Computed values

DFT-r2SCAN run on Cr2MnCo in F-43m finished: minimum Cr–Co interatomic distance = 2.53 Å, NN Cr–Cr separation = 2.53 Å, minimum Cr–Mn interatomic distance = 2.53 Å
DFT-r2SCAN run on AgTiMoO6 in P1 finished: minimum Mo–O interatomic distance = 1.77 Å, minimum Ti–O interatomic distance = 1.83 Å, minimum Ag–O interatomic distance = 2.14 Å